First-principles data

* BeMn2Se2Te (P3m1): PBEsol (remark: not the ground state) cell volume V (6 atoms) 143.3 Å³, volume per atom 23.89 Å³
* MgScIrSi (F-43m): LDA cell volume V 236.0 Å³, number of atoms in the cell 16